First-principles data

* orthorhombic K2PdAu2 in Cmce: optB86b-vdW volume 26.0 Å³ per atom
* IrSi on InGaP2(110): r2SCAN interface energy 1.17 J/m²
* tetragonal Ba3In2O5F2 in I4/mmm, p-type transport: r2SCAN + spin-orbit coupling Seebeck coefficient at 600 K (doping 1e+18 per cm³) 629 μV/K, Seebeck coefficient at 600 K (doping 1e+19 per cm³) 431 μV/K, Seebeck coefficient at 600 K (doping 1e+20 per cm³) 233 μV/K, Seebeck coefficient at 600 K (doping 1e+21 per cm³) 56 μV/K
* orthorhombic Pb2Sn2SSe3 in Pmm2: r2SCAN lowest optical phonon at the zone centre (negative if imaginary) -109.9 cm⁻¹